Simulation summary

## Sc3RuZn2 (P4/mmm)
r²SCAN results
mean Bader charge on scandium atoms: 1.47 e
mean Bader charge on ruthenium atoms: -1.84 e
mean Bader charge on zinc atoms: -1.29 e

## Sn₂MnTl₃Te₆ (C2/m)
r2SCAN+rVV10 results
mean Bader charge on thallium atoms: 0.41 e
mean Bader charge on manganese atoms: 0.97 e
mean Bader charge on tin atoms: 0.78 e
mean Bader charge on tellurium atoms: -0.63 e

## V3Rh (Immm)
r²SCAN results
mean Bader charge on vanadium atoms: 0.51 e
mean Bader charge on rhodium atoms: -1.53 e

## Au₃CuBa₂As₄ (P4̄m2)
r²SCAN results
mean Bader charge on barium atoms: 1.35 e
mean Bader charge on copper atoms: 0.18 e
mean Bader charge on gold atoms: -0.50 e
mean Bader charge on arsenic atoms: -0.35 e

## KC₃O₄N₃ (C2/m)
r²SCAN results
mean Bader charge on potassium atoms: 0.91 e
mean Bader charge on carbon atoms: 0.64 e
mean Bader charge on oxygen atoms: -0.53 e
mean Bader charge on nitrogen atoms: -0.23 e

## UCe₂Ca₃As₆ (C2/m)
r2SCAN+rVV10 results
mean Bader charge on calcium atoms: 1.44 e
mean Bader charge on cerium atoms: 1.67 e
mean Bader charge on uranium atoms: 1.77 e
mean Bader charge on arsenic atoms: -1.57 e

## Np₂UK₂Se₆ (C2/m)
r2SCAN+rVV10 results
mean Bader charge on potassium atoms: 0.81 e
mean Bader charge on uranium atoms: 1.97 e
mean Bader charge on neptunium atoms: 1.81 e
mean Bader charge on selenium atoms: -1.20 e

## CrScNaCl₆ (C2/c)
r2SCAN+U+rVV10 results
mean Bader charge on sodium atoms: 0.89 e
mean Bader charge on scandium atoms: 2.02 e
mean Bader charge on chromium atoms: 1.40 e
mean Bader charge on chlorine atoms: -0.72 e

## PtTi₆Sb₂ (P6̄2m)
r²SCAN results
mean Bader charge on titanium atoms: 1.09 e
mean Bader charge on platinum atoms: -2.74 e
mean Bader charge on antimony atoms: -1.90 e

## Au₅Pd₂Mg (Pbam)
r²SCAN results
mean Bader charge on magnesium atoms: 1.65 e
mean Bader charge on palladium atoms: -0.13 e
mean Bader charge on gold atoms: -0.28 e

## TaNb14Pt (Cmmm)
r²SCAN results
mean Bader charge on tantalum atoms: -0.04 e
mean Bader charge on niobium atoms: 0.14 e
mean Bader charge on platinum atoms: -1.86 e

## beta-AgIO₃
r2SCAN+rVV10 results
mean Bader charge on silver atoms: 0.71 e
mean Bader charge on iodine atoms: 2.64 e
mean Bader charge on oxygen atoms: -1.12 e